DFT results

According to r2SCAN meta-GGA, orthorhombic LaNi$_2$Ga$_5$ in Immm has a unit cell volume of 268.8 Å³ and a number of atoms in the cell of 16.

At the r2SCAN meta-GGA level, monoclinic BaScCl$_5$ in C2/c shows a unit cell volume (Z = 4) of 681.2 Å³.